Compound; Space group; Method; Result
rhombohedral Ba8Te4Se3S; R-3m, no. 166; r2SCAN+rVV10; "stiffness coefficient c11 62.9 GPa; stiffness coefficient c12 19.8 GPa; stiffness coefficient c13 27.3 GPa; stiffness coefficient c33 55.4 GPa; stiffness coefficient c44 30.1 GPa; stiffness coefficient c14 -10.9 GPa"
orthorhombic Mn2CaC2; Fddd, no. 70; r2SCAN; "stiffness coefficient c44 50.5 GPa; stiffness coefficient c55 80.2 GPa; stiffness coefficient c66 67.6 GPa"
monoclinic TiTe3; P2_1/m, no. 11; r2SCAN+rVV10; "stiffness coefficient c11 103 GPa; stiffness coefficient c12 16.7 GPa; stiffness coefficient c13 10.8 GPa; stiffness coefficient c22 82.8 GPa; stiffness coefficient c23 17.8 GPa; stiffness coefficient c33 49.8 GPa"
orthorhombic Ni3Sc2; Cmce, no. 64; r2SCAN; "stiffness coefficient c11 195 GPa; stiffness coefficient c12 91.2 GPa; stiffness coefficient c13 108 GPa; stiffness coefficient c22 169 GPa; stiffness coefficient c23 116 GPa; stiffness coefficient c33 174 GPa"
C14H22Cd2N6O12; P-1; r2SCAN+rVV10; "stiffness coefficient c44 4.6 GPa; stiffness coefficient c55 11.5 GPa; stiffness coefficient c66 6.7 GPa; stiffness coefficient c14 -1.3 GPa; stiffness coefficient c15 5.0 GPa; stiffness coefficient c16 -1.0 GPa"
NbPd9Al2; P4/mmm; r2SCAN; "stiffness coefficient c11 253 GPa; stiffness coefficient c12 162 GPa; stiffness coefficient c13 159 GPa; stiffness coefficient c33 242 GPa; stiffness coefficient c44 104 GPa; stiffness coefficient c66 105 GPa"
hexagonal BiAl5Ca5; P-6m2, no. 187; r2SCAN; "stiffness coefficient c11 81.7 GPa; stiffness coefficient c12 27.3 GPa; stiffness coefficient c13 21.6 GPa; stiffness coefficient c33 85.0 GPa; stiffness coefficient c44 19.6 GPa"
V5Ru6Ge; P2/m; r2SCAN; "stiffness coefficient c44 126 GPa; stiffness coefficient c55 85.3 GPa; stiffness coefficient c66 115 GPa; stiffness coefficient c15 -25.8 GPa; stiffness coefficient c25 43.7 GPa; stiffness coefficient c35 -19.1 GPa"
Na2CeSb2Se6; C2/m; r2SCAN+rVV10; "stiffness coefficient c11 75.5 GPa; stiffness coefficient c12 24.0 GPa; stiffness coefficient c13 16.7 GPa; stiffness coefficient c22 78.7 GPa; stiffness coefficient c23 18.6 GPa; stiffness coefficient c33 36.1 GPa"
cubic IrMnMoSi; F-43m, no. 216; r2SCAN; "stiffness coefficient c11 371 GPa; stiffness coefficient c12 172 GPa; stiffness coefficient c44 126 GPa"
tetragonal Ag3Mg2Ca; P4/mmm, no. 123; r2SCAN; "stiffness coefficient c11 65.9 GPa; stiffness coefficient c12 53.3 GPa; stiffness coefficient c13 46.1 GPa; stiffness coefficient c33 94.5 GPa; stiffness coefficient c44 31.8 GPa; stiffness coefficient c66 44.1 GPa"
orthorhombic ZrInCuTe2Se; Cmcm, no. 63; r2SCAN+rVV10; "stiffness coefficient c11 85.9 GPa; stiffness coefficient c12 25.9 GPa; stiffness coefficient c13 15.3 GPa; stiffness coefficient c22 62.0 GPa; stiffness coefficient c23 17.4 GPa; stiffness coefficient c33 114 GPa"
tetragonal Sc2Pr2SrO7; I4/mmm, no. 139; r2SCAN; "stiffness coefficient c11 264 GPa; stiffness coefficient c12 75.3 GPa; stiffness coefficient c13 105 GPa; stiffness coefficient c33 267 GPa; stiffness coefficient c44 65.7 GPa; stiffness coefficient c66 71.9 GPa"
monoclinic ZnC4N2S4O8F12; P2_1/c, no. 14; r2SCAN+rVV10; stiffness coefficient c46 -3.1 GPa
rhombohedral RuCu3O6; R-3, no. 148; r2SCAN; stiffness coefficient c15 -9.6 GPa
tetragonal ordered BeSe0.5S0.5; I-42d, no. 122; r2SCAN; "stiffness coefficient c11 149 GPa; stiffness coefficient c12 57.7 GPa; stiffness coefficient c13 58.0 GPa; stiffness coefficient c33 149 GPa; stiffness coefficient c44 78.8 GPa; stiffness coefficient c66 78.4 GPa"
rhombohedral Mg2SbN; R-3m, no. 166; r2SCAN; "stiffness coefficient c11 206 GPa; stiffness coefficient c12 59.5 GPa; stiffness coefficient c13 13.6 GPa; stiffness coefficient c33 154 GPa; stiffness coefficient c44 16.9 GPa; stiffness coefficient c14 -9.0 GPa"
monoclinic RhCu3F9; Cc, no. 9; r2SCAN; "stiffness coefficient c11 131 GPa; stiffness coefficient c12 22.7 GPa; stiffness coefficient c13 42.4 GPa; stiffness coefficient c22 38.7 GPa; stiffness coefficient c23 20.0 GPa; stiffness coefficient c33 72.9 GPa"
orthorhombic ordered Mg2.5Zn2.5Pd; Immm, no. 71; r2SCAN; "stiffness coefficient c11 125 GPa; stiffness coefficient c12 28.0 GPa; stiffness coefficient c13 66.1 GPa; stiffness coefficient c22 131 GPa; stiffness coefficient c23 58.8 GPa; stiffness coefficient c33 117 GPa"
triclinic C13H14FIN2; P-1, no. 2; r2SCAN+rVV10; "stiffness coefficient c44 3.4 GPa; stiffness coefficient c55 10.3 GPa; stiffness coefficient c66 4.0 GPa; stiffness coefficient c14 1.8 GPa; stiffness coefficient c15 -7.8 GPa; stiffness coefficient c16 -2.0 GPa"
orthorhombic Ga4CuCa; Cmcm, no. 63; r2SCAN; "stiffness coefficient c11 131 GPa; stiffness coefficient c12 33.4 GPa; stiffness coefficient c13 56.3 GPa; stiffness coefficient c22 136 GPa; stiffness coefficient c23 28.4 GPa; stiffness coefficient c33 118 GPa"
AlSiP; P3m1; r2SCAN; "stiffness coefficient c11 175 GPa; stiffness coefficient c12 53.4 GPa; stiffness coefficient c13 43.3 GPa; stiffness coefficient c33 189 GPa; stiffness coefficient c44 48.7 GPa; stiffness coefficient c14 -13.7 GPa"
LaIrPtGa2; P4/nmm; r2SCAN; "stiffness coefficient c11 192 GPa; stiffness coefficient c12 110 GPa; stiffness coefficient c13 110 GPa; stiffness coefficient c33 182 GPa; stiffness coefficient c44 42.2 GPa; stiffness coefficient c66 36.1 GPa"
CaLaCuSe3; Cmcm; r2SCAN+rVV10; "stiffness coefficient c11 114 GPa; stiffness coefficient c12 34.9 GPa; stiffness coefficient c13 21.7 GPa; stiffness coefficient c22 70.4 GPa; stiffness coefficient c23 36.5 GPa; stiffness coefficient c33 90.0 GPa"